Computed values

Q: What does DFT (LDA) give for Li2CdZnSb2 (R3m) (remark: without LO-TO splitting)?
A: The maximum zone-center phonon frequency (no LO-TO splitting) is 305 cm⁻¹.

Q: What does DFT-r2SCAN give for Cu2MgSiTeSe3 (Cm)?
A: The conduction-band effective mass is 0.18 mₑ.

Task: estimate the DFT-r2SCAN result for Au3GeBi (Imma).
Answer: calculated band-gap energy 0.00 eV

Task: estimate the r2SCAN+rVV10 result for P63/mmc MoSe2(0001) on P-3m1 La2O3(0001).
Answer: W_sep 0.36 J/m2, minimum distance across the interface d_min 3.16 angstrom and interfacial dipole shift 0.05 eV

Q: What does DFT-r2SCAN give for Rh5IrIn6 (P2/m)?
A: The density of states at the Fermi level is 0.32 per eV per atom.

Task: estimate the r2SCAN+rVV10 result for Al2Te5 (C2/m) (at 300 kelvin).
Answer: 50% thermal conductivity accumulation frequency at 100 nm grain size 49 cm⁻¹ and 90% thermal conductivity accumulation frequency at 100 nm grain size 127 cm⁻¹

Q: What does r2SCAN+rVV10 give for C15H16N2O4 (P-1)?
A: The number of 2p electrons per carbon atom in filled states is 2.7, the VBM-referenced center of mass of the occupied C 2p partial DOS is -4.74 eV, the number of 1s electrons per hydrogen atom in filled states is 0.6, the VBM-referenced center of mass of the occupied H 1s partial DOS is -5.82 eV, the number of 2p electrons per oxygen atom in filled states is 4.7 and the VBM-referenced center of mass of the occupied O 2p partial DOS is -3.49 eV.

Q: What does DFT-r2SCAN give for NbCrN on InP(110)?
A: The interfacial energy is 0.58 J/m2.

Task: estimate the DFT-r2SCAN result for La2Zn4AlGe3 (P-4m2).
Answer: density of states at the Fermi level 0.25 per eV per atom

Q: What does DFT-r2SCAN give for Cu2CdSiTe2S2 (C2) (gap: HSE06, wavelength: 589, thickness: 500)?
A: The calculated Kane energy at the minimum direct band gap is 1.57 eV.

Q: What does r2SCAN+rVV10 give for C18H15Br2NO2 (Pc)?
A: The Bader volume averaged over C sites is 10.1 Å3, the Bader volume averaged over H sites is 6.4 Å3, the Bader volume averaged over O sites is 16.5 Å3, the Bader volume averaged over N sites is 12.9 Å3 and the Bader volume averaged over Br sites is 37.6 Å3.

Q: What does DFT-r2SCAN give for Rh3IrAl4 (Pmmm)?
A: The heat of formation is -1.14 eV/atom.